First-principles data

## Ti₁₅TaO₃₂ (P-4m2), (100) surface, outermost layer Ti₄O₈, subsurface Ti₃TaO₈
r2SCAN+U results
work function: 3.94 eV

## HfZr₃Sb₂P₂ (P3m1), (11-20) surface, 9.5-Å-thick slab
SG4 results
work function: 3.89 eV